First-principles data

monoclinic TlSc5S8 (C2/m) by r2SCAN shifted to the HSE06 gap => long-wavelength refractive index 2.56, high-frequency dielectric constant 6.54, optical constant n at 589 nm 2.77, double refraction at long wavelengths 0.107, Δn(589 nm) 0.140, E_onset (direct absorption, α = 1/μm) 2.85 eV
PHF4 (P21/c) by r2SCAN+rVV10 shifted to the HSE06 gap => long-wavelength refractive index 1.40, high-frequency dielectric constant 1.95, optical constant n at 589 nm 1.40, double refraction at long wavelengths 0.012, Δn(589 nm) 0.012, reciprocal dispersive power 110
trigonal SrMnTeO6 (P312) by r2SCAN+U shifted to the HSE06 gap => long-wavelength refractive index 1.97, high-frequency dielectric constant 3.89, optical constant n at 589 nm 2.03, double refraction at long wavelengths 0.131, Δn(589 nm) 0.155, reciprocal dispersive power 22
triclinic C24H28B2CaN16O2 (P-1) by r2SCAN+rVV10 shifted to the HSE06 gap => long-wavelength refractive index 1.67, high-frequency dielectric constant 2.80, optical constant n at 589 nm 1.70, double refraction at long wavelengths 0.040, Δn(589 nm) 0.044, reciprocal dispersive power 35
monoclinic CuAl2(SeO3)4 (P21/c) by r2SCAN+rVV10 shifted to the HSE06 gap => long-wavelength refractive index 1.79, high-frequency dielectric constant 3.21, optical constant n at 589 nm 1.82, double refraction at long wavelengths 0.033, Δn(589 nm) 0.038, reciprocal dispersive power 46
rhombohedral K2LiAlH6 (R-3m) by r2SCAN shifted to the HSE06 gap => long-wavelength refractive index 1.76, high-frequency dielectric constant 3.08, optical constant n at 589 nm 1.80, double refraction at long wavelengths 0.009, Δn(589 nm) 0.010, reciprocal dispersive power 27
Bi2ClF5 (Immm) by r2SCAN shifted to the HSE06 gap => long-wavelength refractive index 1.94, high-frequency dielectric constant 3.77, optical constant n at 589 nm 1.99, double refraction at long wavelengths 0.175, Δn(589 nm) 0.207, reciprocal dispersive power 28
monoclinic Pd2As2O7 (C2/c) by r2SCAN shifted to the HSE06 gap => long-wavelength refractive index 2.08, high-frequency dielectric constant 4.31, optical constant n at 589 nm 2.19, double refraction at long wavelengths 0.176, Δn(589 nm) 0.232, reciprocal dispersive power 9.6
orthorhombic Mg2PuN3 (Pnma) by r2SCAN shifted to the HSE06 gap => long-wavelength refractive index 2.68, high-frequency dielectric constant 7.17, optical constant n at 589 nm 2.94, double refraction at long wavelengths 0.078, Δn(589 nm) 0.117, E_onset (direct absorption, α = 1/μm) 2.53 eV
tetragonal Rb2BaU2S7 (I4/mmm) by r2SCAN+rVV10 shifted to the HSE06 gap => long-wavelength refractive index 2.43, high-frequency dielectric constant 5.91, optical constant n at 589 nm 2.85, double refraction at long wavelengths 0.066, Δn(589 nm) 0.040, E_onset (direct absorption, α = 1/μm) 2.25 eV
monoclinic Hf2(AsO4)2(SO4) (Cc) by r2SCAN shifted to the HSE06 gap => long-wavelength refractive index 1.64, high-frequency dielectric constant 2.69, optical constant n at 589 nm 1.66, double refraction at long wavelengths 0.010, Δn(589 nm) 0.011, reciprocal dispersive power 53
KAgBaCl4 (P21/m) by r2SCAN+rVV10 shifted to the HSE06 gap => long-wavelength refractive index 1.73, high-frequency dielectric constant 3.00, optical constant n at 589 nm 1.76, double refraction at long wavelengths 0.050, Δn(589 nm) 0.054, reciprocal dispersive power 40
monoclinic GeWO4 (C2/c) by r2SCAN+U shifted to the HSE06 gap => long-wavelength refractive index 2.52, high-frequency dielectric constant 6.37, optical constant n at 589 nm 2.73, double refraction at long wavelengths 0.460, Δn(589 nm) 0.624, E_onset (direct absorption, α = 1/μm) 2.66 eV
monoclinic CaPd2F6 (C2/c) by r2SCAN shifted to the HSE06 gap => long-wavelength refractive index 1.77, high-frequency dielectric constant 3.15, optical constant n at 589 nm 1.87, double refraction at long wavelengths 0.225, Δn(589 nm) 0.334, E_onset (direct absorption, α = 1/μm) 2.75 eV
monoclinic TbTm3(PO4)4 (Cm) by r2SCAN shifted to the HSE06 gap => long-wavelength refractive index 1.73, high-frequency dielectric constant 3.00, optical constant n at 589 nm 1.75, double refraction at long wavelengths 0.075, Δn(589 nm) 0.078, reciprocal dispersive power 76
Tl3TeCl (C2/m) by r2SCAN+rVV10 shifted to the HSE06 gap => long-wavelength refractive index 3.25, high-frequency dielectric constant 10.6, optical constant n at 589 nm 4.34, double refraction at long wavelengths 0.247, Δn(589 nm) 1.250, E_onset (direct absorption, α = 1/μm) 1.52 eV
FrHS3 (P21) by r2SCAN+rVV10 shifted to the HSE06 gap => long-wavelength refractive index 1.96, high-frequency dielectric constant 3.85, optical constant n at 589 nm 2.04, double refraction at long wavelengths 0.143, Δn(589 nm) 0.171, reciprocal dispersive power 15
orthorhombic LaBiF6 (Amm2) by r2SCAN shifted to the HSE06 gap + spin-orbit coupling => long-wavelength refractive index 1.75, high-frequency dielectric constant 3.07, optical constant n at 589 nm 1.78, double refraction at long wavelengths 0.041, Δn(589 nm) 0.042, reciprocal dispersive power 42
CsCl-type cesium auride (Pm-3m) by r2SCAN shifted to the HSE06 gap => long-wavelength refractive index 2.44, high-frequency dielectric constant 5.95, optical constant n at 589 nm 2.96, E_onset (direct absorption, α = 1/μm) 1.84 eV, calculated onset energy in excess of the band gap Eg 0.67 eV, E_onset (direct absorption, α = 10/μm) 2.29 eV
cubic SrLa2O4 (Fd-3m) by r2SCAN shifted to the HSE06 gap => long-wavelength refractive index 1.87, high-frequency dielectric constant 3.50, optical constant n at 589 nm 1.91, reciprocal dispersive power 34, E_onset (direct absorption, α = 1/μm) 5.23 eV, calculated onset energy in excess of the band gap Eg 0.09 eV
trigonal RbPSe3 (P3121) by r2SCAN+rVV10 shifted to the HSE06 gap => long-wavelength refractive index 2.38, high-frequency dielectric constant 5.66, optical constant n at 589 nm 2.63, double refraction at long wavelengths 0.036, Δn(589 nm) 0.035, E_onset (direct absorption, α = 1/μm) 2.39 eV
triclinic Li2(NH3)8Te2 (P-1) by r2SCAN+rVV10 shifted to the HSE06 gap => long-wavelength refractive index 1.79, high-frequency dielectric constant 3.20, optical constant n at 589 nm 1.86, double refraction at long wavelengths 0.214, Δn(589 nm) 0.265, E_onset (direct absorption, α = 1/μm) 2.49 eV
orthorhombic K5ScO4 (Pmmn) by r2SCAN shifted to the HSE06 gap => long-wavelength refractive index 1.65, high-frequency dielectric constant 2.71, optical constant n at 589 nm 1.68, double refraction at long wavelengths 0.027, Δn(589 nm) 0.030, reciprocal dispersive power 29
orthorhombic cesium strontium iodide (Cmcm) by r2SCAN shifted to the HSE06 gap + spin-orbit coupling => long-wavelength refractive index 1.83, high-frequency dielectric constant 3.37, optical constant n at 589 nm 1.88, double refraction at long wavelengths 0.008, Δn(589 nm) 0.009, reciprocal dispersive power 26